Simulation summary

Crystal  Space group  System  Theory  Remark  Result
GeO2  P42/mnm  La migration by the interstitial mechanism, rutile, charge +3  hybrid DFT (HSE06)  r2SCAN's barrier changed by -0.31 eV from the smaller supercell to the larger, so it may not be converged in the cell's size; In r2SCAN a form with the displaced host atom further from the guest, or the host further rearranged, lies up to 0.1 eV below the lowest compact form  E<sub>m</sub> (3D) 2.27 eV
Al<sub>2</sub>O<sub>3</sub>  -  Cu hopping between interstitial positions, θ-phase, singly positive  DFT (r2SCAN)  this method missed its lab check  activation energy for migration along [0 1 0] 0.07 eV
BN  -  Cu migration by the interstitial mechanism, hexagonal, charge 0, unpaired electrons: 1  RPA+ on HSE06's orbitals  The program warned of lost_moment; this method missed its lab check  activation energy for migration in the (0 0 1) plane 0.20 eV
GaAs  F-43m, cubic  K hopping between interstitial positions, zinc-blende, singly positive  hybrid DFT (HSE06)  -  E<sub>m</sub> (3D) 1.33 eV
Ca<sub>4</sub>Al<sub>6</sub>O<sub>13</sub>  I-43m, cubic  Ca vacancy diffusion, ion charge: 2, path: the easiest  r²SCAN on a learned potential's paths  -  migration barrier 1.83 eV
ZnO  -  C migration by the interstitial mechanism, wurtzite, charge +2  hybrid DFT (HSE06)  this method missed its lab check  activation energy for migration in the (0 0 1) plane 1.30 eV
AlN  P6<sub>3</sub>mc, hexagonal  Mn hopping between interstitial positions, wurtzite, doubly positive, unpaired electrons: 5  hybrid DFT (HSE06)  -  (0 0 1) in-plane migration barrier 1.26 eV
GaSb  -  Mg hopping between interstitial positions, zinc-blende, doubly positive  RPA+ on r²SCAN's orbitals  -  E<sub>m</sub> (3D) 0.62 eV